DFT results

Zr<sub>6</sub>In<sub>3</sub>CAs<sub>2</sub> (Cm)
functional: HSE06
calculated band gap: 0.00 eV